Simulation summary

Q: What does r2SCAN give for Pd3PtSb (C2/m)?
A: The E_form is -0.28 eV per atom.

Task: estimate the PET-MAD-S 1.6 (machine-learned potential) result for SrZnSn2 (Cmcm).
Answer: E_form -0.46 eV per atom

Q: What does r2SCAN give for Au2ScO4 (C2/c)?
A: The E_form is -1.35 eV per atom.

Task: estimate the r2SCAN+U result for K3Cu2FeCl9 (C2/m).
Answer: E_form -1.42 eV per atom

Q: What does r2SCAN give for Na5CuF8 (Cmmm)?
A: The E_form is -2.62 eV per atom.

Task: estimate the PBEsol result for ordered CaPd2As1.5Sb0.5 (P-4m2).
Answer: E_form -0.73 eV per atom

Task: estimate the r2SCAN result for Pt16Sn16S15 (R3).
Answer: E_form -0.61 eV per atom

Q: What does r2SCAN give for Sc2Sn (P-62m)?
A: The E_form is -0.64 eV per atom.

Q: What does r2SCAN give for Sc3AlC4 (Immm)?
A: The E_form is -0.56 eV per atom.

Q: What does LDA give for ordered Hg0.75Zn0.25Te (I-42m)?
A: The E_form is -0.21 eV per atom.

Task: estimate the WC result for CaZnSi2N4 (I-4).
Answer: E_form -1.28 eV per atom

Task: estimate the r2SCAN result for ZrNiAl (P-62m).
Answer: E_form -0.68 eV per atom

Q: What does PBEsol give for Sr2HfAlO6 (Fm-3m)?
A: The E_form is -3.05 eV per atom.

Q: What does r2SCAN give for AgAu2Zn (Imm2)?
A: The E_form is -0.13 eV per atom.

Task: estimate the r2SCAN+U result for MgNi4O8 (R-3m).
Answer: E_form -1.19 eV per atom

Task: estimate the r2SCAN+rVV10 result for Ti5NbC3 (C2/m).
Answer: E_form -0.72 eV per atom